Calculated properties

compound & space group & method & density of states N(E) averaged over approximately EF ± 0.2 eV [states/eV per atom] \\
\hline
Nb2TaW3 & P4/mmm & LDA & 0.622 \\